Computed values

Within PBEsol+DMFT, LaRhP (P6_3/mmc) is found to have an electronic specific heat coefficient of 5.397 mJ/(mol K²). PrRh6Ge4 (P-6m2) was studied in DFT-r2SCAN, where its energy above the convex hull equals 0.0 meV/atom, its electronic DOS g(EF) equals 0.35 per eV per atom, its bare Sommerfeld coefficient equals 9.1 mJ/(mol K²) and its mass per unit volume equals 10.12 g/cc. Within DFT-r2SCAN, yttrium oxide (Y2O3) (R-3c) is found to have a heat capacity at 50 K and constant volume of 13.0 J/(mol K), a heat capacity at 100 K and constant volume of 41.5 J/(mol K), a heat capacity at 200 K and constant volume of 83.0 J/(mol K), a heat capacity at 298 K and constant volume of 101.5 J/(mol K), a heat capacity at 600 K and constant volume of 118.0 J/(mol K) and a heat capacity at 1000 K and constant volume of 122.0 J/(mol K). In experiments on Y2O3 (bixbyite, Ia-3), the heat capacity is 102 J/(mol K) (300 K). Within DFT-r2SCAN, Mg2Ir3Sn (R-3m) is found to have an energy above the convex hull of 235 meV/atom, a cohesion energy of 4.87 eV/atom, an electronic DOS g(EF) of 0.61 per eV per atom, a bare Sommerfeld coefficient of 8.64 mJ/(mol K²), a mass per unit volume of 11.73 g/cc and a formation energy per atom including spin-orbit coupling of -0.197 eV/atom. Pd3Pt7Cu2 (P2/m) was studied in DFT-r2SCAN, where its energy above the convex hull equals 96 meV/atom, its cohesion energy equals 5.00 eV/atom, its electronic DOS g(EF) equals 1.27 per eV per atom, its bare Sommerfeld coefficient equals 35.8 mJ/(mol K²), its mass per unit volume equals 16.83 g/cc and its formation energy per atom including spin-orbit coupling equals -0.009 eV/atom. Within r2SCAN+rVV10, Ba4In2Se2S5 (P4/mbm) is found to have a heat capacity at 50 K and constant volume of 131 J/(mol K), a heat capacity at 100 K and constant volume of 228 J/(mol K), a heat capacity at 200 K and constant volume of 290 J/(mol K), a heat capacity at 298 K and constant volume of 308 J/(mol K), a heat capacity at 600 K and constant volume of 320 J/(mol K) and a heat capacity at 1000 K and constant volume of 322 J/(mol K). Within PBEsol+DMFT, WV3C4 (Amm2) (at the lattice parameters of WSi3C4) is found to have an electronic specific heat coefficient of 16.904 mJ/(mol K²). amorphous ZrO2-SiO2-SrO (molar ratio 60:27:13) was studied in r2SCAN+rVV10 (remark: a learned potential made the glass), where its vibrational entropy S_vib at 300 K equals 2.20 k_B per atom and its zero-point vibrational energy equals 76.3 meV/atom.